DFT results

Al3Ag2Cu2 [I4mm] was studied in r2SCAN, where its D$_{calc}$ equals 6.806 g/cm³, its mean distance to the closest neighbouring atom equals 2.640 angstrom, its lattice parameter a equals 2.833 angstrom, its cell length c equals 25.77 angstrom and its avg. 1NN shell distance (Al site) equals 2.744 angstrom. Within r²SCAN+rVV10, non-crystalline InGaZnSiO$_{x}$ (In:Ga:Zn:Si = 55:17:17:11) (remark: a learned potential made the glass) is found to have a material density of 5.99 g/cm³. Within r²SCAN+rVV10, PdZrF$_{8}$ [Cm, no. 8] is found to have a D$_{calc}$ of 4.79 g/cm³, a signed distance to the hull of all other phases (positive above) of 40 meV per atom, a cohesive energy per atom of 4.45 eV atom⁻¹ and an electronic density of states at the Fermi level N(E$_{F}$) of 0.12 per eV per atom. Within r2SCAN, Sc$_{2}$Mg$_{6}$N [P-3m1, no. 164] is found to have a D$_{calc}$ of 2.25 g/cm³, a signed distance to the hull of all other phases (positive above) of 13 meV per atom, a cohesive energy per atom of 3.06 eV atom⁻¹ and an electronic density of states at the Fermi level N(E$_{F}$) of 0.43 per eV per atom. ZrRh4Ga3 [R-3m] was studied in r2SCAN, where its D$_{calc}$ equals 10.2 g/cm³. Within r²SCAN+rVV10, Nb$_{2}$BC [Cmcm, no. 63] is found to have a D$_{calc}$ of 7.56 g/cm³, a signed distance to the hull of all other phases (positive above) of 34 meV per atom, a cohesive energy per atom of 7.64 eV atom⁻¹ and an electronic density of states at the Fermi level N(E$_{F}$) of 0.34 per eV per atom. Within r2SCAN, Mg$_{2}$Co$_{3}$Ge [P6$_{3}$/mmc, no. 194] is found to have a D$_{calc}$ of 5.99 g/cm³. Sr$_{2}$ThAg$_{2}$S$_{5}$ [C2/m, no. 12] was studied in HSE06, where its D$_{calc}$ equals 5.310 g/cm³, its mean distance to the closest neighbouring atom equals 2.699 angstrom, its lattice parameter a equals 13.65 angstrom, its b equals 4.106 angstrom, its cell length c equals 10.07 angstrom and its angle between the a and c axes of the conventional cell equals 119.7 °. Within r²SCAN+rVV10, CoMn$_{2}$S$_{3}$ [P-4m2, no. 115] is found to have a D$_{calc}$ of 3.71 g/cm³, a signed distance to the hull of all other phases (positive above) of 13 meV per atom and a cohesive energy per atom of 4.41 eV atom⁻¹. a-Zr–Ti–B (59 at.% Zr, 16 at.% Ti and 25 at.% B) was studied in r2SCAN (remark: a learned potential made the glass), where its material density equals 5.94 g/cm³. Within r²SCAN+rVV10, non-crystalline As–Sb–Te (16 at.% As, 44 at.% Sb and 40 at.% Te) (remark: a learned potential made the glass) is found to have a material density of 5.860 g/cm³, a Young's modulus of elasticity of 23.059 GPa, an average CN of 2.733, a mean bond length of 2.820 angstrom and an E$_{form}$ of 0.054 eV atom⁻¹. Within r²SCAN+rVV10, PtGeTe [Pca2$_{1}$, no. 29] is found to have a D$_{calc}$ of 10.59 g/cm³, a signed distance to the hull of all other phases (positive above) of 10 meV per atom and a cohesive energy per atom of 4.70 eV atom⁻¹. Within r2SCAN, BaMnSbSe$_{4}$ [Pnnm, no. 58] is found to have a D$_{calc}$ of 4.56 g/cm³, a signed distance to the hull of all other phases (positive above) of 28 meV per atom and a cohesive energy per atom of 3.63 eV atom⁻¹. ScCrTeO6 [P321] was studied in r2SCAN, where its D$_{calc}$ equals 5.32 g/cm³, its signed distance to the hull of all other phases (positive above) equals 8 meV per atom and its cohesive energy per atom equals 5.26 eV atom⁻¹. Ga$_{5}$BiP$_{4}$ [P1, no. 1] was studied in r²SCAN+rVV10, where its D$_{calc}$ equals 5.26 g/cm³, its signed distance to the hull of all other phases (positive above) equals 41 meV per atom, its cohesive energy per atom equals 3.56 eV atom⁻¹ and its electronic density of states at the Fermi level N(E$_{F}$) equals 0.08 per eV per atom. Within r2SCAN, Ba$_{3}$FeTiN$_{4}$ [C2/c, no. 15] is found to have a D$_{calc}$ of 5.34 g/cm³, a signed distance to the hull of all other phases (positive above) of -17 meV per atom and a cohesive energy per atom of 4.93 eV atom⁻¹. ZnAs$_{2}$Cl$_{2}$ [R-3m, no. 166] was studied in rev-vdW-DF2, where its D$_{calc}$ equals 4.02 g/cm³ and its signed distance to the hull of all other phases (positive above) equals 39 meV per atom. SiTeSe [P2$_{1}$/c, no. 14] was studied in r²SCAN+rVV10, where its D$_{calc}$ equals 4.23 g/cm³, its signed distance to the hull of all other phases (positive above) equals -1 meV per atom and its cohesive energy per atom equals 3.64 eV atom⁻¹. MgTi$_{2}$Au [P2$_{1}$/m, no. 11] was studied in r2SCAN, where its D$_{calc}$ equals 7.51 g/cm³, its signed distance to the hull of all other phases (positive above) equals 136 meV per atom, its cohesive energy per atom equals 3.89 eV atom⁻¹ and its electronic density of states at the Fermi level N(E$_{F}$) equals 0.43 per eV per atom. Within r2SCAN, L12 Fe$_{3}$Ga [Pm-3m, no. 221] (-1% biaxial strain in the (001) plane) is found to have a D$_{calc}$ of 8.203 g/cm³, a mean distance to the closest neighbouring atom of 2.549 angstrom, a d$_{min}$(Fe–first shell) of 2.549 angstrom, a maximum distance from Fe to its first-shell neighbors of 2.582 angstrom and a (001) out-of-plane strain of 1.525 %. La$_{2}$(CN$_{2}$)NCl [Cmmm, no. 65] was studied in r2SCAN, where its D$_{calc}$ equals 4.77 g/cm³, its signed distance to the hull of all other phases (positive above) equals -94 meV per atom and its cohesive energy per atom equals 6.05 eV atom⁻¹. GaMoN$_{2}$ [P6$_{3}$mc, no. 186] was studied in r2SCAN, where its D$_{calc}$ equals 7.42 g/cm³, its signed distance to the hull of all other phases (positive above) equals 383 meV per atom, its cohesive energy per atom equals 4.73 eV atom⁻¹ and its electronic density of states at the Fermi level N(E$_{F}$) equals 0.36 per eV per atom. Within r²SCAN+rVV10, Nd$_{3}$Th [R-3m, no. 166] is found to have a D$_{calc}$ of 8.14 g/cm³, a signed distance to the hull of all other phases (positive above) of 27 meV per atom and an electronic density of states at the Fermi level N(E$_{F}$) of 1.37 per eV per atom. Within r²SCAN+rVV10, non-crystalline In–Ge–Se (13 at.% In, 19 at.% Ge and 68 at.% Se) (remark: a learned potential made the glass) is found to have a material density of 4.680 g/cm³, a Young's modulus of elasticity of 20.300 GPa, an average CN of 2.873, a mean bond length of 2.494 angstrom and an E$_{form}$ of -0.289 eV atom⁻¹. Within r2SCAN, Cu$_{4}$Ag$_{2}$Al$_{9}$ [C2/m, no. 12] is found to have a D$_{calc}$ of 5.377 g/cm³, a mean distance to the closest neighbouring atom of 2.611 angstrom, a lattice parameter a of 4.729 angstrom, a b of 13.38 angstrom, a cell length c of 6.973 angstrom and an angle between the a and c axes of the conventional cell of 93.65 °. NaLiSi$_{2}$O$_{5}$·2H$_{2}$O [C2/c, no. 15] was studied in r2SCAN, where its D$_{calc}$ equals 2.26 g/cm³, its signed distance to the hull of all other phases (positive above) equals -3 meV per atom and its cohesive energy per atom equals 4.84 eV atom⁻¹. Measurements on it find a density of 2.24 g/cm³ (silinaite). non-crystalline silicon strontium oxide (Sr/(Si+Sr) = 0.11) was studied in r²SCAN+rVV10 (remark: a learned potential made the glass), where its material density equals 2.490 g/cm³, its Young's modulus of elasticity equals 64.946 GPa, its average number of nearest neighbors per cation equals 4.225, its mean bond length equals 1.771 angstrom and its E$_{form}$ equals -3.012 eV atom⁻¹. SrNbO$_{3}$ [Imma, no. 74] was studied in r2SCAN, where its D$_{calc}$ equals 5.79 g/cm³, its signed distance to the hull of all other phases (positive above) equals 1 meV per atom, its cohesive energy per atom equals 6.44 eV atom⁻¹ and its electronic density of states at the Fermi level N(E$_{F}$) equals 0.25 per eV per atom. Within r²SCAN+rVV10, RuPd$_{3}$P$_{5}$ [P1, no. 1] is found to have a D$_{calc}$ of 6.37 g/cm³, a signed distance to the hull of all other phases (positive above) of 270 meV per atom, a cohesive energy per atom of 4.49 eV atom⁻¹ and an electronic density of states at the Fermi level N(E$_{F}$) of 0.36 per eV per atom. Within r2SCAN, Ga$_{2}$HfTaN$_{5}$ [P6$_{3}$mc, no. 186] is found to have a D$_{calc}$ of 8.60 g/cm³, a signed distance to the hull of all other phases (positive above) of 157 meV per atom, a cohesive energy per atom of 5.88 eV atom⁻¹ and an electronic density of states at the Fermi level N(E$_{F}$) of 0.12 per eV per atom. RuSi2 [Cmce] was studied in r2SCAN, where its D$_{calc}$ equals 6.25 g/cm³, its signed distance to the hull of all other phases (positive above) equals -46 meV per atom and its cohesive energy per atom equals 5.77 eV atom⁻¹. Within r²SCAN+rVV10, Pu3Sb4 [I-43d] is found to have a D$_{calc}$ of 10.36 g/cm³, a signed distance to the hull of all other phases (positive above) of 46 meV per atom, a cohesive energy per atom of 4.00 eV atom⁻¹ and an electronic density of states at the Fermi level N(E$_{F}$) of 0.59 per eV per atom.